First-principles data

| crystal | space group | functional | remark | magnetic moment [μB/formula unit] |
|---|---|---|---|---|
| Rb$_{2}$N$_{2}$Cl | C2/m, #12 | vdW-DF3-opt2 | the magnetic order is undecided | 0.00 |
| Mo$_{2}$Co | Fm$\bar{3}$m, #225 | revPBE | not the ground state; doubtful | 0.80 |
| La7Bi2Br6 | Fm-3m | HSEsol | - | 0.00 |
| L12 YPt$_{3}$ | Pm$\bar{3}$m, #221 | r²SCAN | - | 0.00 |